Compound & Symmetry & Functional & Result \\
\hline
GaAlCoSc & Cmc2$_1$, No. 36 & PET-OMat-S (machine-learned potential) & formation energy from the elements -0.54 eV atom⁻¹ \\
BiNa$_3$Se$_4$ & I$\bar{4}$2m, No. 121 & GGA-PBEsol & average electron effective mass 0.37 mₑ \\